Simulation summary

1. CdCON2H4Cl2 [#2], N monovacancy (V_N), Wyckoff position 2i (0.23, 0.84, 0.42): r2SCAN+rVV10 with HSE06 band edges (remark: further charges may be stable) photoluminescence linewidth at 300 K for recombination of a valence-band hole with the defect in charge state 0 0.71 eV
2. Ga8Al7BiAs16 [#121], (101) facet: DFT (r2SCAN) specific surface energy 0.6 J/m^2